| Formula | Symmetry | Functional | Remark | Energy of formation [eV per atom] |
|---|---|---|---|---|
| rhombohedral Cr2NiGeO6 | R3 | r2SCAN+U | - | -2.01 |
| orthorhombic AgCs2As | Cmcm | DFT (PBEsol) | - | -0.37 |
| cubic AuCaBaAs | F-43m | DFT (PBEsol) | - | -0.91 |
| orthorhombic Au5Ta | Cmmm | HSE06 hybrid DFT | - | 0.10 |
| Cs2MoF6 | P-3m1 | DFT-LDA | - | -2.91 |
| orthorhombic titanium(III) oxyfluoride | Pmmn | r2SCAN+U+rVV10 | - | -3.38 |
| W3Se4 | R-3 | OFR2 | doubtful: it includes the strain energy of another functional's geometry | -0.36 |
| La6PdSb2 | P-62m | r2SCAN+rVV10 | - | -0.88 |
| cubic LuBa2PO6 | Fm-3m | r2SCAN meta-GGA | - | -3.02 |
| triclinic Cr2Ni8O11 | P-1 | r2SCAN+U | - | -1.47 |
| monoclinic CdCu2GeTe2S2 | C2 | B3LYP | - | -0.41 |
| orthorhombic Pt6Ti2HfSr3 | Cmmm | PET-OMat-S (machine-learned potential) | - | -0.82 |
| rhombohedral ordered GaP0.6As0.4 | R3m | PET-MAD-S 1.6 (machine-learned potential) | - | -0.48 |
| orthorhombic silver chromite | Cmcm | DFT (PBEsol) | - | -1.35 |
| Sc4SiN2S | P-6m2 | r2SCAN meta-GGA | - | -1.72 |
| WCo10B3 | Fm-3m | r2SCAN meta-GGA | - | -0.10 |
| orthorhombic Ba5B3O9F | Pnma | r2SCAN meta-GGA | - | -3.14 |
| orthorhombic Ra2OI2 | Ibam | r2SCAN+rVV10 | - | -2.40 |
| trigonal V2SmRb3O8 | P-3m1 | r2SCAN meta-GGA | - | -2.77 |
| monoclinic ordered Cs0.5Li0.5ZnH3 | C2/c | r2SCAN meta-GGA | - | -0.21 |
| Y4TiCo5 | P4/mmm | r2SCAN meta-GGA | - | -0.10 |
| LiRuCl6 | C2/m | r2SCAN+rVV10 | - | -1.03 |
| cubic Cu4CoNb | F-43m | HSE06 hybrid DFT | doubtful: a missing or small moment may come from starting with too little spin, or none | 0.30 |
| monoclinic ScYN2 | C2/m | r2SCAN meta-GGA | - | -2.01 |